Simulation summary

| crystal | symmetry | method | result |
|---|---|---|---|
| Sn$_2$Na$_3$ClF$_6$ | R$\bar{3}$c | PBEsol | cell volume (hexagonal axes, 72 atoms) 1221 Å³ |
| BeMgSi$_2$As$_4$ | I$\bar{4}$ | HSE06 | cell volume V (Z = 2) 336.7 Å³; volume per atom 21.04 Å³ |
| Sc4SiN3 | C2/m | HSE06 | unit cell volume (32 atoms) 422.4 Å³ |
| TlHg$_2$AgSe$_2$S$_2$ | Cm | PBEsol | unit cell volume 429.0 Å³; number of formula units Z 2 |